Computed values

compound	symmetry	functional	remark	magnetic moment [μB/formula unit]
Cr3GaN	Cmcm	r2SCAN	doubtful; another spin order may be lower	1.98
Pb<sub>2</sub>K<sub>17</sub>	C2/m, #12	r2SCAN	-	0.55
CuCo7	P-6m2	r2SCAN	another spin order may be lower	12.50
WRuO<sub>5</sub>	C2, #5	r²SCAN+rVV10	-	0.00
Pt<sub>7</sub>Co<sub>2</sub>Fe<sub>3</sub>	P-4m2, #115	RPBE	another spin order may be lower	15.38
SrAg2Sn2	I4/mmm	r2SCAN	-	0.00
InFe<sub>2</sub>Lu<sub>6</sub>	Immm, #71	PBE	another spin order may be lower	1.54
Ta<sub>4</sub>Rb<sub>2</sub>O<sub>11</sub>	R-3c, #167	r²SCANh	-	0.00
lead sulfide	Pnma, #62	r²SCAN+rVV10	-	0.00
Cs2KGdH6	Fm-3m	PBE	-	7.0
NiPd	Fd-3m, #227	PBEsol	-	1.06
Mn<sub>3</sub>CrNaO<sub>8</sub>	P-1, #2	r2SCAN	-	0.00